DFT results

At the HSE06 level, SmCsSe2 (#166) shows a unit cell volume (hexagonal axes) of 419.9 Å³ and a number of atoms in the cell of 12. According to SevenNet-0 (machine-learned potential), WPd8 (#139) has a unit cell volume (Z = 2) of 277.9 Å³ and a volume per atom of 15.44 Å³. At the WC level, CuAu-ordered Al0.5Ga0.5N shows a volume of the unit cell of 44.10 Å³, a number of atoms in the cell of 4 and a volume per atom of 11.03 Å³. At the PBEsol level, Na2SrSe2 (P-3m1) shows a unit cell volume of 135.7 Å³ and a number of atoms in the cell of 5.